Simulation summary

r2SCAN+D3(BJ) gives C10H6Te2 (space group P-1) (remark: doubtful: the cell isn't fully relaxed) a cell volume (36 atoms) of 454.3 Å³.

HSE06 predicts that RuPtNi4Si6 (space group Pmm2) has a cell volume of 145.4 Å³, a number of atoms in the cell of 12 and a volume per atom of 12.12 Å³.

r2SCAN predicts that SrLa6Zr7N14 (space group R-3, No. 148) has a cell volume (hexagonal axes) of 1226 Å³ and a number of atoms in the cell of 84.

PBEsol gives CaRh2Zn2B (space group P4/mmm, No. 123) a cell volume (Z = 1) of 92.97 Å³.

HSE12s gives PtAgIr6 (space group P4/mmm, No. 123) a cell volume of 114.8 Å³ and a number of formula units Z of 1.

vdW-DF-cx gives OsGe2 (space group C2/m, No. 12) a cell volume of 187.2 Å³ and a number of atoms in the cell of 12.

r2SCAN predicts that Ta2CuAl5 (space group P4/mmm, No. 123) has a cell volume (Z = 1) of 123.7 Å³.

SevenNet-0 (machine-learned potential) gives ZrNb7 (space group P2/m) a cell volume (Z = 1) of 150.3 Å³.

r2SCAN+rVV10 predicts that Ca8AuBi5 (space group I-4, No. 82) has a cell volume (Z = 2) of 866.9 Å³ and a volume per atom of 30.96 Å³.

r2SCAN+rVV10 predicts that Ba2ZnTeO6 (space group C2/m, No. 12) has a cell volume of 557.6 Å³, a number of formula units Z of 4 and a volume per atom of 13.94 Å³.

r2SCAN predicts that BaPt2Au3 (space group P6/mmm, No. 191) has a cell volume of 126.0 Å³ and a number of atoms in the cell of 6.

HSE06 gives BaCuO2 (space group Cmcm, No. 63) a cell volume of 263.6 Å³ and a number of atoms in the cell of 16.

r2SCAN0 gives Mn2ZnAs2 (space group P-3m1, No. 164) a cell volume of 102.0 Å³, a number of atoms in the cell of 5 and a volume per atom of 20.40 Å³.

PBEsol gives Cd3S2Te (space group P63mc, No. 186) a cell volume of 331.5 Å³ and a number of atoms in the cell of 12.

r2SCAN predicts that LiZnTiVN4 (space group Pc, No. 7) has a cell volume of 164.5 Å³ and a number of formula units Z of 2.

r2SCAN predicts that Li3GaN2 (space group Ia-3, No. 206) has a cell volume (Z = 16) of 873.6 Å³.

r2SCAN+U gives Co2O(PO4) (space group C2/c) a cell volume (Z = 4) of 346.6 Å³.

r2SCAN+rVV10 predicts that Rb2Cu2NpTe4 (space group C2/m, No. 12) has a cell volume of 559.6 Å³, a number of atoms in the cell of 18 and a volume per atom of 31.09 Å³.

PBEsol gives Ti2SnSiO8 (space group Imm2, No. 44) a cell volume (24 atoms) of 244.4 Å³ and a volume per atom of 10.18 Å³.

r2SCAN+D4 predicts that C4H6O2Se2 (space group P-1, No. 2) has a cell volume (28 atoms) of 322.1 Å³.

r2SCAN predicts that Mg6Ga5Sn (space group Cmmm, No. 65) has a cell volume (24 atoms) of 463.2 Å³.

PBEsol gives Hf2ZrTiO8 (space group Pm) a cell volume of 132.4 Å³ and a number of atoms in the cell of 12.

r2SCAN gives SrTiRhP2 (space group I-4m2, No. 119) a cell volume of 194.2 Å³, a number of atoms in the cell of 10 and a volume per atom of 19.42 Å³.

r2SCAN gives BaIn2Ga (space group Amm2, No. 38) a cell volume of 458.4 Å³, a number of atoms in the cell of 16 and a volume per atom of 28.65 Å³.